DFT results

When Y₃MgZn in #63 is calculated with r2SCAN, the mean atomic volume is 26.8 Å³/atom.

We ran PBEsol on a (110) slab of RuCo₄Si₅ in #123 (8.0 Å thick film) and found that its electron work function is 4.80 eV.

We ran r2SCAN+U on Cu₃GeO₄ in #31 and found that its Cu 3d PDOS at EF (states/eV/Cu atom) is 0.15, its Ge 4s PDOS at EF (states/eV/Ge atom) is 0.002, its Ge 4p PDOS at EF (states/eV/Ge atom) is 0.004 and its O 2p PDOS at EF (states/eV/O atom) is 0.042.

We ran r2SCAN on W₂Mo in #12 and found that its L* (CIELAB colour) is 80, its a* is 0.00, its CIE b* is 2 and its C*ab is 2.

We ran r2SCAN on K2SeO4 in Pnma and found that its principal component of the electric field gradient at the selenium site is -0.94 ×10²¹ V/m² and its asymmetry parameter of the electric field gradient at Se is 0.73.

We ran r2SCAN+U on MnV(PO₄)₂F₂ in #2 and found that its electron m* (∥ a) is 0.73 mₑ and its effective mass mn* for electrons 18° away from the c axis is 11 mₑ.

When Ti₂WO₆ in #12 is calculated with HSE06, the calculated band gap Eg is 0.21 eV.

We ran r2SCAN on CaTcF6 in R-3 and found that its hull distance is 0.0 meV atom⁻¹, its E_coh per atom is 4.86 eV per atom and its density ρ is 3.27 g/cm3.

We ran r2SCAN+rVV10 on Ba₂IrPdN in #123 and found that its magnitude of e²qQ/h at the N site is 2.31 MHz and its highest zero-field quadrupole resonance frequency of the N nuclei is 1.74 MHz.

When BaPd₂In in #59 is calculated with r2SCAN, the formation energy from the elements is -0.70 eV per atom.

We ran r2SCAN+rVV10 on CaIn₂SnBi₂ in #26 and found that its formation energy from the elements is -0.24 eV per atom.

When amorphous SiO2 on InSb is calculated with dielectric-dependent PBE0 (remark: a learned potential made the glass; this method failed its lab check), the calculated electronic band gap of the insulating layer is 9.830 eV.

We ran r2SCAN on Ag₂Ga₂Se₃S in #5 and found that its density ρ is 5.42 g/cm3, its E_compound − E_competing phases is 2 meV atom⁻¹ and its E_coh per atom is 3.31 eV per atom.

When Pnma SrH2(100) on C2/m As2Te3(001) is calculated with r2SCAN+rVV10, the separation work is 0.71 J m-2, the d_min (film–substrate) is 1.61 Å and the interface dipole potential step ΔV is -0.91 eV.

When CdInGaTe2Se2 in C2 is calculated with r2SCAN+rVV10, the hole effective mass mh* at 2° from [100] is 0.18 mₑ, the hole effective mass along [010] is 0.81 mₑ and the hole effective mass at 2 degrees from the direction perpendicular to the ab plane is 2.8 mₑ.

When CrPt₂ in #139 is calculated with r2SCAN, the modulus of rigidity (G) is 109 GPa, the tensile modulus is 281 GPa, the Poisson's ratio is 0.29, the density ρ is 16.8 g/cm3, the B is 222 GPa and the universal elastic anisotropy index is 0.28.

We ran HSE06 on CsK₄BaMg₈Ga₈(NO)F₄₈·2H₂O in #1 and found that its calculated smallest direct gap is 2.72 eV and its calculated SOC-corrected band gap is 2.72 eV.

When holes in CsH2AsO4 in Fdd2 is calculated with HSE06 + spin-orbit coupling (remark: The holes are so heavy that they may hop rather than move in bands, which the calculation assumes), the Seebeck coefficient (1e+18 cm⁻³ doping, 300 K) is 765 uV/K, the Seebeck coefficient (1e+19 cm⁻³ doping, 300 K) is 566 uV/K, the Seebeck coefficient (1e+20 cm⁻³ doping, 300 K) is 369 uV/K and the Seebeck coefficient (1e+21 cm⁻³ doping, 300 K) is 179 uV/K.

When Ca(NH₂SO₃)₂·4H₂O in #15 is calculated with r2SCAN+rVV10, the exfoliation energy (E_exf) is 30.1 meV Å⁻², the energy of exfoliation is 49 meV atom⁻¹, the interlayer binding energy without relaxation of the isolated layer is 39.2 meV Å⁻² and the single-layer ionization energy (IE) is 6.72 eV.

We ran r2SCAN on HfTiN₂ in #141 and found that its DOS at EF with SOC is 0.38 per eV per atom and its spin-orbit-corrected cohesive energy E_coh is 6.95 eV per atom.

We ran r2SCAN+rVV10 on Ge₈SiC₇ in #156 (biaxially strained by +1.6% in the (0001) plane) and found that its D(E) averaged from about 0.4 eV below to about 0.4 eV above EF is 0.223 states/eV per atom, its ΔE vs. the undeformed cell is 5.492 meV atom⁻¹ and its avg. in-plane stress (+ = tension) is 4.195 GPa.

We ran r2SCAN on Mn₂FeRu in #216 and found that its d ln μ/d ln V of the magnetic moment μ is 0.72.

We ran HSE06 on a Pr-on-Ca substitution in Ca₂TiSnSi₂O₁₀ in #2 (remark: further charges may be stable; 4f levels left out) and found that its (0/+) charge transition level above the VBM is 4.02 eV and its (0/+) charge transition level below the CBM is 1.03 eV.

When Ga₂GeSe in #122 is calculated with r2SCAN+rVV10, the bulk modulus K is 62 GPa.

We ran r2SCAN+rVV10 on C₁₅H₁₇BrO₃S in #2 and found that its average electron effective mass is 5.50 mₑ.

When the (100) surface of Li4Nd3Ge4 in Immm (ending in Li4Nd3Ge4 over Li4Nd3Ge4) is calculated with r2SCAN, the specific surface energy is 1.23 J m-2.

We ran r2SCAN+U on MgFeSi₄O₁₀ in #130 and found that its iron site moment is 3.47 Bohr magnetons.

We ran PBEsol + spin-orbit coupling on Y₂HfN₃ in #164 and found that its transition temperature Tc calculated with μ* set to 0.10 is 0.76 K and its transition temperature Tc calculated with μ* set to 0.16 is 0.00 K.

When Au₂Al₂SeS₃ in #5 is calculated with r2SCAN, the formation energy from the elements is -0.71 eV per atom.

We ran r2SCAN+rVV10 on Fr₂Li₂HfPo₄ in #21 and found that its hull distance is 0.0 meV atom⁻¹, its density ρ is 6.78 g/cm3 and its spin-orbit-corrected formation energy per atom is -0.897 eV per atom.

When Hf₂Cu/H-terminated diamond(110) is calculated with r2SCAN with HSE06 band edges (remark: this method failed its lab check), the n-type barrier height is 4.84 eV and the p-type barrier height is 0.46 eV.

We ran r2SCAN on the 237Np nuclear gamma resonance (NGR) spectrum of Ac₃NpP₂N₈ in #164 and found that its Np Mössbauer isomer shift with respect to NpAl₂ is -33 mm/s.